Formula & Space group & Functional & Result \\
\hline
Al3 Ga2 In1 P6 & Cm, No. 8 & r²SCAN & cell volume (24 atoms) 510.3 Å³; volume per atom 21.26 Å³ \\
C2 Cl9 La5 & P-1, No. 2 & r²SCAN & unit-cell volume (Z = 2) 799.0 Å³; volume per atom 24.97 Å³ \\
As4 La3 Pd4 & Immm, No. 71 & r²SCAN & conventional cell volume 467.9 Å³; number of atoms in the cell 22; volume per atom 21.27 Å³ \\
Hg4 S1 Se1 Te2 & Aem2, No. 39 & PET-OMAD-S+D3(BJ) (machine-learned potential) & cell volume 943.0 Å³; number of atoms in the cell 32; volume per atom 29.47 Å³ \\
Ir2 O7 Si1 & R-3m, No. 166 & r²SCAN+rVV10 & volume of the conventional unit cell (hexagonal axes) 739.8 Å³; number of formula units Z 6 \\
Co2 Mo1 Ti3 & P-3m1, No. 164 & GGA-PBEsol & unit cell volume (12 atoms) 161.3 Å³; volume per atom 13.44 Å³ \\
V5Cr3 & P4/mmm & PET-OMat-S (machine-learned potential) & volume of the unit cell 101.1 Å³; number of atoms in the cell 8 \\
Ba3 Si8 & R32, No. 155 & r²SCAN & unit cell volume (hexagonal axes) 878.5 Å³; number of formula units Z 3 \\